Computed values

According to r2SCAN+rVV10, Zn5S2Se2Te in R3m has a volume of 22.3 Å³/atom.
At the r2SCAN+rVV10 level, HgZrI4 in C2/c shows an energy above hull of 84 meV/atom, a cohesive energy of 2.89 eV/atom, a density of 5.15 g/cm³ and a formation energy with spin-orbit coupling of -0.772 eV/atom.